Computed values

Formula & Space group & Theory & Result \\
\hline
In4As3P & P-43m & PBE+D3(BJ) & unit-cell volume (8 atoms) 224.8 Å³ \\
Mn1 S1 & R-3m, no. 166 & DFT (PBE) & cell volume (hexagonal axes, Z = 3) 101.3 Å³ \\
chalcostibite CuSbS2 & Pnma & rev-vdW-DF2 & cell volume V 333.9 Å³; number of atoms in the cell 16; volume per atom 20.87 Å³ \\
Cr1 K2 O2 & P-3m1, no. 164 & PBEsol+U & conventional cell volume 95.04 Å³; number of atoms in the cell 5 \\
As1 P1 Ta2 & Pmc2_1, no. 26 & r²SCAN+SOC & conventional cell volume 135.8 Å³; number of formula units Z 2 \\
Ca2 La1 Y1 & P4mm, no. 99 & hybrid DFT (HSE06) & unit cell volume 159.5 Å³; number of formula units Z 1 \\
Al1 B1 P3 Sb1 & Imm2, no. 44 & DFT (r2SCAN) & unit cell volume 244.4 Å³; number of atoms in the cell 12 \\
Ag6 Cu32 K2 Na1 & P-3m1, no. 164 & DFT (r2SCAN) & conventional cell volume (Z = 1) 684.7 Å³ \\